Simulation summary

When Ac2RuPd [Fm-3m] is calculated with r2SCAN, the mass density is 10.56 g/cm³, the cohesive energy of the solid is 4.67 eV atom⁻¹ and the N(E$_{F}$) is 0.526 per eV per atom. When CrNaRb$_{2}$I$_{6}$ [P$\bar{3}$m1, no. 164] is calculated with r2SCAN, the net spin moment is 0.00 Bohr magnetons per atom. We ran r2SCAN+rVV10 on Ba$_{2}$P(0001) surface [P$\bar{3}$m1, no. 164] and found that its electron work function is 2.89 eV. We ran rev-vdW-DF2 on NiPt$_{2}$CoSi$_{4}$ [Pm, no. 6] and found that its cell volume per atom is 13.6 Å3/atom.